Simulation summary

Crystal & Space group & Case & Functional & Result \\
\hline
scheelite-type BaMoO4 & I41/a & Nb on Mo's site & r2SCAN with HSE06 band edges & E$_{ZPL}$ (electron capture, initial charge 0) 3.77 eV; lattice reorganization energy λ (e⁻ capture, initial q = 0) 1.01 eV; mean phonon energy ħω for electron capture at q = 0 57 meV; lower limit of the Huang-Rhys parameter for electron capture at q = 0 17.7; classical activation energy for non-radiative electron capture by a centre of charge 0 1.87 eV; peak photon energy emitted if electron capture by the 0 charge state is radiative 2.75 eV \\
Al2CS & Pmc21 & - & r2SCAN meta-GGA & ΔE$_f$ -0.70 eV atom⁻¹ \\
CaLaAgSe$_3$ & No. 62 & (101) surface plane & r2SCAN meta-GGA & γ$_{surf}$ 0.51 J/m² \\
Bi$_2$In$_2$S$_5$O & No. 1 & (010) plane strained biaxially by -2.25% & DFT (PBEsol) & lowest Γ-point phonon frequency excluding acoustic modes (imaginary reported as negative) 41.89 cm⁻¹; average high-frequency dielectric constant 10.62; static refractive index n(0) averaged over directions 3.258 \\
MnFeIr$_2$ & No. 123 & - & r2SCAN meta-GGA & ⟨q$_{Bader}$⟩(Mn) 0.89 e; ⟨q$_{Bader}$⟩(Fe) 0.75 e; ⟨q$_{Bader}$⟩(Ir) -0.82 e \\
SrIr$_{12}$B$_6$ & No. 166 & - & r2SCAN meta-GGA & partial DOS of Sr 4d states at E$_F$ per eV and Sr atom 0.19; partial DOS of Ir 5d states at E$_F$ per eV and Ir atom 0.93; partial DOS of B 2p states at E$_F$ per eV and B atom 0.10 \\
UWO$_5$ & No. 17 & - & r2SCAN+U & total magnetic moment per atom 0.07 μ_B/atom \\
RbPt$_2$S$_3$ & No. 166 & Se$_{S}$, in the growth regime where the defect forms most readily & r2SCAN with HSE06 band edges & formation energy for E$_F$ in the middle of the band gap 0.06 eV \\
Ga$_4$Se$_3$S$_5$ & No. 1 & (001) plane strained biaxially by -1.2% & DFT (PBEsol) & computed direct band gap 1.032 eV \\
SiH & No. 164 & - & r2SCAN+rVV10 & energy above hull (E$_{hull}$) 49 meV atom⁻¹; crystal binding energy relative to isolated atoms 3.53 eV atom⁻¹; ρ 1.49 g/cc \\
Ba$_2$MgAg$_6$Zn & No. 12 & - & r2SCAN meta-GGA & plasma frequency ω$_p$ 3.41 eV; root mean square (RMS) electron velocity on the Fermi surface 4.74 ×10⁵ m/s; λ × ρ$_0$ 21.5 ×10⁻¹⁶ Ω m²; lowest plasma frequency ω$_p$ 3.10 eV; ω$_p$,max 3.62 eV; resistivity × MFP along the best axis 19.3 ×10⁻¹⁶ Ω m² \\
Ti4Al2CO & P-3m1 & - & r2SCAN meta-GGA & reflectance at 450 nm 46 %; reflectance at 550 nm 52 %; reflectance at 633 nm 50 %; reflectance at 650 nm 51 % \\